First-principles data

[r2SCAN meta-GGA] Pd2InO4 (space group I41/a): unit cell volume (Z = 4) = 317.5 Å³, volume per atom = 11.34 Å³
[r2SCAN meta-GGA] C6 Mo1 Ta5 (space group C2/m): unit cell volume (Z = 2) = 264.0 Å³, volume per atom = 11.00 Å³